Within r²SCAN, intermetallic Sc5HfAl4 [P4/mmm, No. 123] is found to have a volume-specific absorption cross-section σ_abs/V of a small sphere in H₂O (400–700 nm) of 14 μm²/μm³ and a volume-specific absorption cross-section σ_abs/V of a small sphere in H₂O (700–1350 nm) of 4.3 μm²/μm³.
Within r²SCAN, intermetallic Mg4Cu [I4/m, No. 87] is found to have a volume-specific absorption cross-section σ_abs/V of a small sphere in H₂O (400–700 nm) of 6.0 μm²/μm³ and a volume-specific absorption cross-section σ_abs/V of a small sphere in H₂O (700–1350 nm) of 1.8 μm²/μm³.
Within r²SCAN, intermetallic Mg3Cu [Pnma, No. 62] is found to have a volume-specific absorption cross-section σ_abs/V of a small sphere in H₂O (400–700 nm) of 9.2 μm²/μm³ and a volume-specific absorption cross-section σ_abs/V of a small sphere in H₂O (700–1350 nm) of 1.6 μm²/μm³.
Within r²SCAN, Y2Pd2Cu [C2/m] is found to have a volume-specific absorption cross-section σ_abs/V of a small sphere in H₂O (400–700 nm) of 20 μm²/μm³ and a volume-specific absorption cross-section σ_abs/V of a small sphere in H₂O (700–1350 nm) of 6.3 μm²/μm³.